DFT results

Within r2SCAN+rVV10, a CoSi2(111)/CoF2(100) junction (remark: this method failed a lab check: work of separation) is found to have a work per unit area to separate the interface into two free surfaces of 1.05 J m⁻². Fm-3m NaBr(110) on Pmc21 AlInN2(100) [wurtzite (11-20)] was studied in r2SCAN+rVV10, where its work per unit area to separate the interface into two free surfaces equals 0.763 J m⁻², its shortest nearest-neighbor distance across the interface equals 2.31 Å and its potential step due to the interface dipole equals -1.59 eV. Within r2SCAN+rVV10, a RbErO2(10-14)/rhombohedral GeTe(11-20) junction is found to have a work per unit area to separate the interface into two free surfaces of 0.627 J m⁻², a shortest nearest-neighbor distance across the interface of 1.80 Å and a potential step due to the interface dipole of -2.23 eV. a PdCu3(111)/Cr3C(010) junction was studied in r2SCAN+rVV10, where its work per unit area to separate the interface into two free surfaces equals 4.48 J m⁻², its shortest nearest-neighbor distance across the interface equals 2.42 Å and its V_CPD equals 0.190 eV. Within r2SCAN+rVV10, Fm-3m CaO(100) on C2/c Y2GeO5(10-1) is found to have a work per unit area to separate the interface into two free surfaces of 0.95 J m⁻², a shortest nearest-neighbor distance across the interface of 2.25 Å and a potential step due to the interface dipole of -1.56 eV. Within r2SCAN+rVV10, a RbO(011)/MgMoN2(0001) junction is found to have a work per unit area to separate the interface into two free surfaces of 0.80 J m⁻², a shortest nearest-neighbor distance across the interface of 2.03 Å and a potential step due to the interface dipole of -3.19 eV. Within r2SCAN+rVV10, a Mg2Ge(111)/HfSe2(0001) junction is found to have a work per unit area to separate the interface into two free surfaces of 0.70 J m⁻², a shortest nearest-neighbor distance across the interface of 2.77 Å and a potential step due to the interface dipole of -2.04 eV. Within r2SCAN+rVV10, In(101) on Ta-ended TaN(10−11) (tungsten carbide structure) is found to have a reversible work per unit area to separate the interface into two free surfaces of 2.68 J m⁻², a work of adhesion (capped at twice the metal surface energy) of 1.03 J m⁻², an equilibrium wetting angle θeq of 0 degrees and an interfacial separation of 2.47 Å. a Pt(110)/MgSc2S4(110) junction was studied in r2SCAN+rVV10 (remark: this method failed a lab check: work of separation), where its work per unit area to separate the interface into two free surfaces equals 2.19 J m⁻². P63/mmc MoTe2(0001) on P-3m1 SrMg2N2(0001) was studied in r2SCAN+rVV10, where its work per unit area to separate the interface into two free surfaces equals 0.597 J m⁻², its shortest nearest-neighbor distance across the interface equals 3.01 Å and its potential step due to the interface dipole equals 0.770 eV. a hexagonal CdS(10-10)/CuInO2(01-12) junction was studied in r2SCAN+rVV10, where its work per unit area to separate the interface into two free surfaces equals 0.65 J m⁻², its shortest nearest-neighbor distance across the interface equals 2.32 Å and its potential step due to the interface dipole equals 0.38 eV. Within r2SCAN+rVV10, an OsAs2(010)/CaNb2O6(010) junction is found to have a work per unit area to separate the interface into two free surfaces of 0.50 J m⁻², a shortest nearest-neighbor distance across the interface of 1.90 Å and a potential step due to the interface dipole of 0.34 eV. Within r2SCAN+rVV10, a FeP2(001)/RbLuSe2(10-14) junction is found to have a work per unit area to separate the interface into two free surfaces of 0.90 J m⁻², a shortest nearest-neighbor distance across the interface of 2.41 Å and a potential step due to the interface dipole of 1.57 eV. Within r2SCAN+rVV10, a W2C(101)/ZrGe(001) junction is found to have a work per unit area to separate the interface into two free surfaces of 3.66 J m⁻², a shortest nearest-neighbor distance across the interface of 2.35 Å and a V_CPD of 0.40 eV. Within r2SCAN+rVV10, a Mg(0001)/InSe(0001) [P63/mmc] junction (remark: this method failed a lab check: work of separation) is found to have a work per unit area to separate the interface into two free surfaces of 0.30 J m⁻². Ni(111) on BaO-ended BaZrO3(001) (cubic perovskite structure) was studied in r2SCAN+rVV10 (remark: this method failed a lab check: a work of adhesion's change between two substrates), where its reversible work per unit area to separate the interface into two free surfaces equals 1.04 J m⁻², its work of adhesion (capped at twice the metal surface energy) equals 1.04 J m⁻² and its equilibrium wetting angle θeq equals 125 degrees. an ErMg(111)/PtTe(0001) junction was studied in r2SCAN+rVV10, where its work per unit area to separate the interface into two free surfaces equals 2.78 J m⁻², its shortest nearest-neighbor distance across the interface equals 2.67 Å and its V_CPD equals -1.96 eV. Within r2SCAN+rVV10, Im-3m Na(100) on I4/mcm W2B(211) is found to have a work per unit area to separate the interface into two free surfaces of 1.37 J m⁻², a shortest nearest-neighbor distance across the interface of 2.60 Å and a V_CPD of -2.25 eV. a ZrPtGe(100)/Cu(100) junction, fit 3 was studied in r2SCAN+rVV10, where its work per unit area to separate the interface into two free surfaces equals 3.27 J m⁻², its shortest nearest-neighbor distance across the interface equals 2.36 Å and its V_CPD equals -0.970 eV. a Sr3P2O8(01-12)/Lu2O3(110) junction was studied in r2SCAN+rVV10, where its work per unit area to separate the interface into two free surfaces equals 1.61 J m⁻², its shortest nearest-neighbor distance across the interface equals 2.12 Å and its potential step due to the interface dipole equals -0.14 eV. Within r2SCAN+rVV10, a MnGa(001)/InGaP2(001) [zincblende (100)] junction (remark: this method failed a lab check: work of separation) is found to have a work per unit area to separate the interface into two free surfaces of 2.14 J m⁻². Within r2SCAN+rVV10, Cu(111) on an OsB2(210) substrate is found to have a reversible work per unit area to separate the interface into two free surfaces of 3.02 J m⁻², a work of adhesion (capped at twice the metal surface energy) of 3.02 J m⁻², an equilibrium wetting angle θeq of 51 degrees and an interfacial separation of 1.22 Å. a Ru2Si(100)/MgTi2O5(001) junction was studied in r2SCAN+rVV10 (remark: this method failed a lab check: work of separation), where its work per unit area to separate the interface into two free surfaces equals 1.81 J m⁻². Within r2SCAN+rVV10, a NaLuS2(10-14)/RuSi(110) junction is found to have a work per unit area to separate the interface into two free surfaces of 1.01 J m⁻², a shortest nearest-neighbor distance across the interface of 2.19 Å and a potential step due to the interface dipole of -1.47 eV. a TiN(100)/hexagonal Co(0001) junction was studied in r2SCAN+rVV10, where its work per unit area to separate the interface into two free surfaces equals 2.43 J m⁻², its shortest nearest-neighbor distance across the interface equals 2.04 Å and its V_CPD equals -2.23 eV. Within r2SCAN+rVV10, Fddd Sc2S3(001) on Pn-3m SiC2N4(110) is found to have a work per unit area to separate the interface into two free surfaces of 0.775 J m⁻², a shortest nearest-neighbor distance across the interface of 2.05 Å and a potential step due to the interface dipole of -0.822 eV. Within r2SCAN+rVV10, an Al(111)/Li2O(111) junction (remark: this method failed a lab check: work of separation) is found to have a work per unit area to separate the interface into two free surfaces of 0.559 J m⁻². Mo(110) on VN(110) (rock salt structure) was studied in r2SCAN+rVV10, where its reversible work per unit area to separate the interface into two free surfaces equals 4.44 J m⁻², its work of adhesion (capped at twice the metal surface energy) equals 4.44 J m⁻², its equilibrium wetting angle θeq equals 72 degrees and its interfacial separation equals 1.64 Å. a Hf3Ge2(110)/CsBr(110) junction was studied in r2SCAN+rVV10 (remark: this method failed a lab check: work of separation), where its work per unit area to separate the interface into two free surfaces equals 0.707 J m⁻². Within r2SCAN+rVV10, a TiSi(210)/TiGe2(111) junction is found to have a work per unit area to separate the interface into two free surfaces of 2.44 J m⁻², a shortest nearest-neighbor distance across the interface of 2.47 Å and a V_CPD of 0.0241 eV. Within r2SCAN+rVV10, a TaB2(10-12)/SnTe(100) junction (remark: this method failed a lab check: work of separation) is found to have a work per unit area to separate the interface into two free surfaces of 2.13 J m⁻². a LiCl(100)/InSe(0001) [P-6m2] junction was studied in r2SCAN+rVV10, where its work per unit area to separate the interface into two free surfaces equals 0.232 J m⁻², its shortest nearest-neighbor distance across the interface equals 3.22 Å and its potential step due to the interface dipole equals -0.0644 eV.